r2SCAN meta-GGA predicts that Ag5AuSn (C2/c) has an energy above hull (E_hull) of 87 meV per atom, a cohesive energy of the solid of 2.96 eV atom⁻¹, a total density of states (TDOS) at EF of 0.29 per eV per atom, a bare Sommerfeld coefficient of 4.69 mJ/(mol K²), a mass density of 10.82 g/cm³ and a spin-orbit-corrected formation energy per atom of 0.051 eV atom⁻¹. r²SCAN+rVV10 predicts that Cu7As (Pmmn) has an energy above hull (E_hull) of 40 meV per atom, a cohesive energy of the solid of 3.96 eV atom⁻¹, a total density of states (TDOS) at EF of 0.30 per eV per atom, a bare Sommerfeld coefficient of 5.76 mJ/(mol K²) and a mass density of 8.63 g/cm³. As measured, Cu7As (algodonite, orthorhombic) has a density of 8.6 g/cm³. r2SCAN meta-GGA predicts that ZrCu (Pm-3m) has an energy above hull (E_hull) of 46 meV per atom, a cohesive energy of the solid of 4.91 eV atom⁻¹, a total density of states (TDOS) at EF of 0.52 per eV per atom, a bare Sommerfeld coefficient of 2.46 mJ/(mol K²) and a mass density of 7.40 g/cm³. Experiment gives ZrCu (amorphous) a density of 7.3 g/cm³. r2SCAN meta-GGA predicts that Cu2RhF6 (Pnnm) has an energy above hull (E_hull) of 88 meV per atom, a cohesive energy of the solid of 3.73 eV atom⁻¹, a total density of states (TDOS) at EF of 0.38 per eV per atom, a bare Sommerfeld coefficient of 8.10 mJ/(mol K²) and a mass density of 4.95 g/cm³.